Cr2RhPt [I-4m2]; DFT (r2SCAN); unscreened Drude plasma energy: 3.45 eV; lowest plasmon frequency: 21.32 eV; −ε1/ε2 at 633 nm: 0.15; total solar absorptance of an opaque surface: 34 %; T_vis of a 10 nm film: 14 %; absorptive part ε2 of the interband dielectric function averaged from 800 to 2500 nm: 61
Ba2AgAl3Sn4 [P-4m2]; DFT (r2SCAN); unscreened Drude plasma energy: 4.35 eV; smallest eigenvalue of the unscreened plasma frequency tensor: 1.39 eV; lowest plasmon frequency: 11.58 eV; total solar absorptance of an opaque surface: 41 %; T_vis of a 10 nm film: 19 %; width of the photon-energy range with hyperbolic dispersion: 0.37 eV
Sc10Si3Sb3 [P-62m]; DFT (r2SCAN); unscreened Drude plasma energy: 2.29 eV; smallest eigenvalue of the unscreened plasma frequency tensor: 2.19 eV; lowest plasmon frequency: 15.55 eV; total solar absorptance of an opaque surface: 52 %; T_vis of a 10 nm film: 29 %; width of the photon-energy range with hyperbolic dispersion: 0.00 eV
Pt4B [P4/nmm]; DFT (r2SCAN); unscreened Drude plasma energy: 6.35 eV; smallest eigenvalue of the unscreened plasma frequency tensor: 3.77 eV; −ε1/ε2 at 633 nm: 0.60; total solar absorptance of an opaque surface: 29 %; T_vis of a 10 nm film: 23 %; width of the photon-energy range with hyperbolic dispersion: 0.00 eV
Mg3InBi [Cmcm]; r²SCAN+rVV10; unscreened Drude plasma energy: 4.78 eV; smallest eigenvalue of the unscreened plasma frequency tensor: 4.14 eV; lowest plasmon frequency: 12.56 eV; −ε1/ε2 at 633 nm: 0.64; total solar absorptance of an opaque surface: 29 %; T_vis of a 10 nm film: 17 %
SrPd2Sn [Pnma]; DFT (r2SCAN); unscreened Drude plasma energy: 3.40 eV; smallest eigenvalue of the unscreened plasma frequency tensor: 2.73 eV; lowest plasmon frequency: 11.00 eV; total solar absorptance of an opaque surface: 46 %; T_vis of a 10 nm film: 27 %; width of the photon-energy range with hyperbolic dispersion: 0.00 eV
Au2PdIn [F-43m]; DFT (r2SCAN); unscreened Drude plasma energy: 8.43 eV; −ε1/ε2 at 633 nm: 2.7; total solar absorptance of an opaque surface: 23 %; T_vis of a 10 nm film: 55 %; absorptive part ε2 of the interband dielectric function averaged from 800 to 2500 nm: 4.5
Ca2Ru2Si2B [C2/m]; DFT (r2SCAN); unscreened Drude plasma energy: 3.17 eV; smallest eigenvalue of the unscreened plasma frequency tensor: 2.32 eV; lowest plasmon frequency: 16.03 eV; total solar absorptance of an opaque surface: 53 %; T_vis of a 10 nm film: 35 %; width of the photon-energy range with hyperbolic dispersion: 0.00 eV